{"formula": "CuS2Ti", "sg": "R3m, #160", "xc": "r2SCAN", "energy above hull [meV/atom]": 86, "cohesive energy [eV/atom]": 4.73, "states at Fermi level [per eV per atom]": 0.27, "unenhanced Sommerfeld coefficient [mJ/(mol K²)]": 2.52, "density [g/cm³]": 4.47}
{"formula": "In2P2Sr", "sg": "R-3m, #166", "xc": "PBEsol", "entropy at 298.15 K [J/(mol K)]": 174.45}
{"formula": "LaMg15", "sg": "P-6m2", "xc": "r2SCAN", "energy above hull [meV/atom]": 77, "cohesive energy [eV/atom]": 1.83, "states at Fermi level [per eV per atom]": 0.43, "unenhanced Sommerfeld coefficient [mJ/(mol K²)]": 16.2, "density [g/cm³]": 2.17}
{"formula": "amorphous As26S74", "xc": "r2SCAN+rVV10", "remark": "a learned potential made the glass", "vibrational entropy at 300 K [k_B per atom]": 4.04, "zero-point energy [meV/atom]": 39.5}
{"formula": "C15 Co2Hf", "xc": "r2SCAN", "isochoric heat capacity (50 K) [J/(mol K)]": 18.6, "isochoric heat capacity (100 K) [J/(mol K)]": 44.4, "isochoric heat capacity (200 K) [J/(mol K)]": 64.2, "isochoric heat capacity (298 K) [J/(mol K)]": 69.6, "isochoric heat capacity (600 K) [J/(mol K)]": 73.5, "isochoric heat capacity (1000 K) [J/(mol K)]": 74.4}
{"formula": "Hf3NiGe2", "sg": "Pnma", "case": "(100) surface, 10.6 Å film", "xc": "PBEsol+DMFT", "electronic heat capacity coefficient γ [mJ/(mol K²)]": 9.714}
{"formula": "CrNb3W4", "sg": "P4/mmm, #123", "xc": "r2SCAN", "energy above hull [meV/atom]": 104, "cohesive energy [eV/atom]": 6.78, "states at Fermi level [per eV per atom]": 0.47, "unenhanced Sommerfeld coefficient [mJ/(mol K²)]": 8.96, "density [g/cm³]": 13.78, "formation energy with spin-orbit coupling [eV/atom]": 0.063}
{"formula": "CoInZn2", "sg": "P-421m, #113", "xc": "PET-OMat, harmonic, at constant volume, on a structure that the potential relaxed and DFT didn't", "harmonic heat capacity at 298 K by a learned potential [J/(mol K)]": 95.2}
{"formula": "Ba3Rh4Si16", "sg": "I4/mmm, #139", "xc": "r2SCAN", "energy above hull [meV/atom]": 96, "cohesive energy [eV/atom]": 4.84, "states at Fermi level [per eV per atom]": 0.43, "unenhanced Sommerfeld coefficient [mJ/(mol K²)]": 23.2, "density [g/cm³]": 4.94}
{"formula": "AgGa3Pt4Sr2", "sg": "P-4m2, #115", "xc": "r2SCAN", "energy above hull [meV/atom]": 42, "cohesive energy [eV/atom]": 4.58, "states at Fermi level [per eV per atom]": 0.43, "unenhanced Sommerfeld coefficient [mJ/(mol K²)]": 10.2, "density [g/cm³]": 10.63, "formation energy with spin-orbit coupling [eV/atom]": -0.780}
{"formula": "CeCoRbS3", "sg": "Cmcm, #63", "xc": "r2SCAN+rVV10", "energy above hull [meV/atom]": 14, "cohesive energy [eV/atom]": 4.80, "states at Fermi level [per eV per atom]": 0.35, "unenhanced Sommerfeld coefficient [mJ/(mol K²)]": 4.98, "density [g/cm³]": 4.12}
{"formula": "amorphous Si90Ba10 oxide", "xc": "r2SCAN+rVV10", "remark": "a learned potential made the glass", "vibrational entropy at 300 K [k_B per atom]": 1.88, "zero-point energy [meV/atom]": 100}